DFT results

r2SCAN meta-GGA run on Cu14ZnAl intermetallic [Amm2, orthorhombic] finished: worst-axis resistivity scaling figure of merit ρ_0 × λ = 9.04 ×10⁻¹⁶ Ω m²
r2SCAN meta-GGA run on NiPt8Ga2 intermetallic [C2/m, monoclinic] finished: worst-axis resistivity scaling figure of merit ρ_0 × λ = 18.6 ×10⁻¹⁶ Ω m², spin polarisation of the current = 13 %
r2SCAN meta-GGA run on La2Rh2Zn15 intermetallic [R-3m, rhombohedral] finished: worst-axis resistivity scaling figure of merit ρ_0 × λ = 25.2 ×10⁻¹⁶ Ω m²
r2SCAN meta-GGA run on Zr2Ni3RhSi4 (zirconium nickel rhodium silicide) [P-4m2, tetragonal] finished: worst-axis resistivity scaling figure of merit ρ_0 × λ = 34.1 ×10⁻¹⁶ Ω m²
r2SCAN meta-GGA run on Nb5Ga intermetallic [Cmmm, orthorhombic] finished: worst-axis resistivity scaling figure of merit ρ_0 × λ = 15.1 ×10⁻¹⁶ Ω m²
r2SCAN meta-GGA run on Sr2Ag3Au intermetallic [Fmmm, orthorhombic] finished: worst-axis resistivity scaling figure of merit ρ_0 × λ = 25.8 ×10⁻¹⁶ Ω m²
r2SCAN meta-GGA run on SrP2 (strontium phosphide) [P21/m, monoclinic] finished: worst-axis resistivity scaling figure of merit ρ_0 × λ = 75.4 ×10⁻¹⁶ Ω m²
r2SCAN+U run on AlCrGeO6 [P42nm] finished: worst-axis resistivity scaling figure of merit ρ_0 × λ = 157 ×10⁻¹⁶ Ω m², spin polarisation of the current = 100 %
r2SCAN+rVV10 run on Mg3InBi intermetallic [Cmcm, orthorhombic] finished: worst-axis resistivity scaling figure of merit ρ_0 × λ = 24.5 ×10⁻¹⁶ Ω m²
r2SCAN meta-GGA run on La2NiGe2 [C2/m] finished: worst-axis resistivity scaling figure of merit ρ_0 × λ = 36.7 ×10⁻¹⁶ Ω m², spin polarisation of the current = 3 %
r2SCAN meta-GGA run on CuMnIrS4 (copper manganese iridium sulfide) [Imma, orthorhombic] finished: worst-axis resistivity scaling figure of merit ρ_0 × λ = 109 ×10⁻¹⁶ Ω m², spin polarisation of the current = 73 %
r2SCAN meta-GGA run on Mg2Cu3Ga4 [Fmmm] finished: worst-axis resistivity scaling figure of merit ρ_0 × λ = 12.5 ×10⁻¹⁶ Ω m²
r2SCAN meta-GGA run on InSn3 [I4/mmm] finished: worst-axis resistivity scaling figure of merit ρ_0 × λ = 7.60 ×10⁻¹⁶ Ω m²
r2SCAN meta-GGA run on Ta2NiB2 (tantalum nickel boride) [P4/mbm, tetragonal] finished: worst-axis resistivity scaling figure of merit ρ_0 × λ = 15.7 ×10⁻¹⁶ Ω m²
r2SCAN meta-GGA run on SrLa2Co [R3m] finished: worst-axis resistivity scaling figure of merit ρ_0 × λ = 27.5 ×10⁻¹⁶ Ω m², spin polarisation of the current = 13 %
r2SCAN meta-GGA run on Sc2PtAuGa4 [Amm2] finished: worst-axis resistivity scaling figure of merit ρ_0 × λ = 42.8 ×10⁻¹⁶ Ω m²